DFT results

| formula | space group | theory | result |
|---|---|---|---|
| TlCu3In6SiTe13 | P1 | r2SCAN+rVV10 | energy of formation -0.31 eV per atom |
| Sr2SnRuO6 | Fm-3m | DFT-r2SCAN | mean field temperature 44 K; Curie Weiss temperature -134 K; magnon bandwidth 35 meV; fastest magnon speed 20 km/s; slowest magnon speed 15 km/s |